DFT results

glassy Al–O (40 at.% Al and 60 at.% O), Yb_Al center / HSE06 (remark: this method missed its lab check; a learned potential made the glass; often inside a band) / standard deviation over sites of the vertical level above valence band (charge 0 to -1) 0.35 eV